DFT results

AgAu (P4/mmm, No. 123) by EAM (force field) → V/N 16.8 Å³/atom